Simulation summary

Cs$_{2}$Tl$_{2}$PtO$_{6}$ [C2/m] / r²SCAN / Pugh's ratio B/G: 2.61 / speed of longitudinal sound waves: 3.70 km/s / shear wave velocity: 1.86 km/s / mean sound speed: 2.09 km/s / T$_{D}$: 236 K / κ$_{min}$: 0.59 W/m·K
AlBNP [Pmm2] / CHGNet 0.3.0 (machine-learned potential) (remark: doubtful: it relaxed to a cell whose proportions differ from the given one's by over 8%; without LO-TO splitting) / maximum zone-center phonon frequency (no LO-TO splitting): 566 cm⁻¹